DFT results

- diamond cubic Si [Fd-3m], Bi on Si's site next to Pt on Si's site: r²SCAN transition level above valence band (+1/0) 0.30 eV
- β-trisilicon tetranitride, vacancy-hydrogen pair (V<sub>N</sub>–H<sub>i</sub>): r²SCAN transition level above valence band (-2/-3) 4.96 eV
- ordered Mg<sub>0.5</sub>Zn<sub>0.5</sub>Se [I-42d, no. 122], selenium vacancy (VSe): DD-RSH-CAM transition level above valence band (+2/0) 2.18 eV, transition level below conduction band (+2/0) 1.66 eV, transition level above valence band (0/-1) 3.55 eV, transition level below conduction band (0/-1) 0.28 eV
- Ba2 F6 O1 Ti1 [Cc, no. 9], fluorine vacancy (VF), at (0.32, 0.46, 0.05), Wyckoff 4a: r2SCAN with HSE06 band edges (remark: further charges may be stable; Its formation energy is below zero at every Fermi level, so either the crystal takes up this defect in bulk, or a competing phase that would limit it isn't listed) transition level above valence band (+1/0) 4.20 eV, transition level below conduction band (+1/0) 1.66 eV
- amorphous Sr<sub>20</sub>Ti<sub>20</sub>O<sub>60</sub>, niobium at the titanium position (NbTi), mean across sites: HSE (remark: this method failed its lab check; a learned potential made the glass) transition level above valence band (+1/0) 3.97 eV, transition level below conduction band (+1/0) 0.84 eV
- gallium monoarsenide (GaAs), boron-sulfur pair (BGa–SAs): HSE transition level above valence band (+1/0) 1.19 eV, transition level below conduction band (+1/0) 0.16 eV
- ordered Cd<sub>0.2</sub>Zn<sub>0.8</sub>O [I-4m2, no. 119], nitrogen at the oxygen position (NO), Wyck. 4f, x/a = 0, y/b = 0.5, z/c = 0.06: HSE transition level above valence band (0/-1) 1.57 eV, transition level below conduction band (0/-1) 0.32 eV
- Ge2 O6 Zr1 [C2/c, no. 15], aluminum at the zirconium position (AlZr): DD-RSH-CAM transition level above valence band (+1/0) 2.59 eV, transition level below conduction band (+1/0) 5.61 eV, transition level above valence band (0/-1) 2.93 eV, transition level below conduction band (0/-1) 5.26 eV
- calcium tin arsenide (Ca<sub>5</sub>Sn<sub>2</sub>As<sub>6</sub>) [Pbam, no. 55], aluminum at the tin position (AlSn): r2SCAN+rVV10 with HSE06 band edges transition level above valence band (0/-1) 0.01 eV, transition level below conduction band (0/-1) 0.79 eV
- La4 O8 Si1 [Pnma, no. 62], chromium at the lanthanum position (CrLa), Wyckoff 4c, x = 0.01, y = 0.25, z = 0.01: r2SCAN with HSE06 band edges transition level above valence band (0/-1) 3.22 eV, transition level below conduction band (0/-1) 2.48 eV, transition level above valence band (-1/-2) 5.12 eV, transition level below conduction band (-1/-2) 0.58 eV, transition level above valence band (-2/-3) 5.44 eV, transition level below conduction band (-2/-3) 0.26 eV
- zinc beryllium telluride (ZnBeTe<sub>2</sub>) [Pmn2<sub>1</sub>, no. 31], beryllium interstitial (Be<sub>i</sub>): HSE (remark: further charges may be stable) transition level above valence band (+2/0) 1.43 eV, transition level below conduction band (+2/0) 1.19 eV, transition level above valence band (0/-1) 2.19 eV, transition level below conduction band (0/-1) 0.44 eV, transition level above valence band (-1/-2) 2.56 eV, transition level below conduction band (-1/-2) 0.07 eV
- I6 Li2 O18 Pt1 [P3, no. 143], interstitial hydrogen (H<sub>i</sub>): DD-RSH-CAM transition level above valence band (+1/0) 2.89 eV, transition level below conduction band (+1/0) 2.01 eV